First-principles data

With r2SCAN with HSE06 band edges, we obtain for V_Sn in tetragonal perovskite strontium tin oxide a (+/0) defect level above the top of the valence band of 1.27 eV, a (+/0) defect level below the bottom of the conduction band of 2.21 eV, a (0/-) defect level above the top of the valence band of 1.78 eV and a (0/-) defect level below the bottom of the conduction band of 1.70 eV.